First-principles data

compound	space group	theory	result
Na-ordered P2-NaCo2O4	Pmmn	r²SCAN+U shifted to the HSE06 gap	long-wavelength refractive index 2.37; ε_inf 5.63; refractive index at 589 nm 2.63; optical birefringence (λ → ∞) 0.481; Δn at 589 nm 0.691; direct absorption onset at α = 1 μm⁻¹ 2.41 eV
CuGa2Se3I	Cm	r²SCAN+rVV10 shifted to the HSE06 gap	long-wavelength refractive index 2.63; ε_inf 6.92; refractive index at 589 nm 2.97; optical birefringence (λ → ∞) 0.093; Δn at 589 nm 0.155; direct absorption onset at α = 1 μm⁻¹ 1.97 eV
SrGa2P2	No. 166	r²SCAN shifted to the HSE06 gap	long-wavelength refractive index 3.22; ε_inf 10.4; refractive index at 589 nm 3.79; optical birefringence (λ → ∞) 0.155; Δn at 589 nm 0.383; direct absorption onset at α = 1 μm⁻¹ 1.37 eV
LiTlY2Cl8	No. 10	r²SCAN+rVV10 shifted to the HSE06 gap	long-wavelength refractive index 1.80; ε_inf 3.24; refractive index at 589 nm 1.84; optical birefringence (λ → ∞) 0.072; Δn at 589 nm 0.081; Abbe's number 30
TeSe2	C2	r²SCAN+rVV10 shifted to the HSE06 gap	long-wavelength refractive index 3.85; ε_inf 14.8; refractive index at 589 nm 4.55; optical birefringence (λ → ∞) 0.815; Δn at 589 nm 1.192; direct absorption onset at α = 1 μm⁻¹ 1.26 eV
2H-AgFeO2	-	r²SCAN+U shifted to the HSE06 gap	long-wavelength refractive index 2.47; ε_inf 6.08; refractive index at 589 nm 2.66; optical birefringence (λ → ∞) 0.104; Δn at 589 nm 0.147; direct absorption onset at α = 1 μm⁻¹ 2.82 eV
K2LaAcS4	No. 10	r²SCAN+rVV10 shifted to the HSE06 gap	long-wavelength refractive index 2.11; ε_inf 4.43; refractive index at 589 nm 2.20; optical birefringence (λ → ∞) 0.106; Δn at 589 nm 0.129; Abbe's number 16
Cs2SrP4O12	No. 82	r²SCAN shifted to the HSE06 gap	long-wavelength refractive index 1.56; ε_inf 2.43; refractive index at 589 nm 1.57; optical birefringence (λ → ∞) 0.018; Δn at 589 nm 0.018; Abbe's number 78